Task: estimate the HSE06 result for palladium at the zirconium position (Pd_Zr) in ZrO2 glass (remark: this method failed its lab check; a learned potential made the glass).
Answer: CTL standard deviation across sites, (0/-2), relative to E_VBM 0.53 eV and CTL standard deviation across sites, (-2/-4), relative to E_VBM 0.32 eV